Calculated properties

Task: estimate the r²SCAN with HSE06 band edges result for K on the Zn site in Ruddlesden-Popper K₃Zn₂F₇ (in the growth limit that most favours this defect) (remark: further charges may be stable).
Answer: formation energy (E_F = E_g/2) 0.49 eV

Q: What does r²SCAN+rVV10 give for Sr3SnBr8 in C222, orthorhombic?
A: The m_e* is 1.30 m_e.

Task: estimate the HSE06+SOC result for electrons in Sc2SiS in R-3m, rhombohedral.
Answer: largest ratio of power factor to scattering time at 300 K 0.77 ×10¹⁰ W/(m K² s), largest ratio of power factor to scattering time at 600 K 2.8 ×10¹⁰ W/(m K² s) and largest ratio of power factor to scattering time at 900 K 6.0 ×10¹⁰ W/(m K² s)

Task: estimate the r²SCAN result for GaAlBAs3 in C2221, orthorhombic.
Answer: mean atomic volume 19 Å³ per atom

Task: estimate the rev-vdW-DF2 result for K2HfBr5I in I4mm, tetragonal.
Answer: formation energy per atom -1.8 eV/atom

Task: estimate the r²SCAN shifted to the HSE06 gap result for CaPbHgO4 in P2/m, monoclinic.
Answer: calculated blueshift of the absorption onset from the bandgap 0.72 eV, optical absorption edge at 10 μm⁻¹ (direct transitions only) 2.68 eV, absorption coefficient at 589 nm from direct transitions 0.65 per μm and η_max of an ideal 0.5 μm thick solar cell (direct transitions only) 13.3 %

Task: estimate the r²SCAN+U result for RbCoO2 in I-42d.
Answer: in-plane (ab) electron effective mass 2.5 m_e and electron effective mass along c 2.4 m_e

Task: estimate the r²SCAN result for YBi2InO6 in P21/c.
Answer: mean Y on-site force constant 212 N/m, mean Bi on-site force constant 208 N/m, mean In on-site force constant 229 N/m and mean O on-site force constant 135 N/m

Q: What does r²SCAN with hybrid band edges give for the 4H-SiC–a-La0.7Mg0.3O1.35 interface (remark: a learned potential made the glass)?
A: The valence-band edge of 4H-SiC above that of La0.7Mg0.3O1.35 is 2.252 eV.

Q: What does r²SCAN+U give for BeTiBO4 in Aea2, orthorhombic?
A: The net magnetic moment μ is 0.0 Bohr magnetons per atom.

Task: estimate the r²SCAN result for La2IrPt3Al4 in P-4m2, tetragonal.
Answer: bulk modulus K 130 GPa

Task: estimate the r²SCAN shifted to the HSE06 gap result for Cs2AmO4 in I4/mmm, tetragonal.
Answer: refractive index extrapolated to infinite wavelength 2.16, ε_∞ 4.66, RI at 589 nm 2.59, long-wavelength birefringence 0.320, double refraction for 589 nm light 1.368 and optical absorption edge at 1 μm⁻¹ (direct transitions only) 1.87 eV

Q: What does r²SCAN give for Sc3Co in Pnma, orthorhombic?
A: The shortest Sc–Co bond length is 2.45 Å.

Task: estimate the r²SCAN result for KMgBO3(110) surface in P213, cubic.
Answer: E_surf 0.8 J m⁻²

Task: estimate the r²SCAN result for Y2Ir2In in Immm, orthorhombic.
Answer: ε_2 at 0.5 eV excluding the intraband (Drude) term 50, ε_2 at 0.75 eV excluding the intraband (Drude) term 35, ε_2 at 1 eV excluding the intraband (Drude) term 22, ε_2 at 1.25 eV excluding the intraband (Drude) term 18, ε_2 at 1.5 eV excluding the intraband (Drude) term 19 and ε_2 at 2 eV excluding the intraband (Drude) term 14

Task: estimate the r²SCAN result for Sc3Pd5In in P63/mcm, hexagonal.
Answer: Re(ε) at 633 nm -2.7 and absorptive part ε_2 of the complex permittivity for 633 nm light 13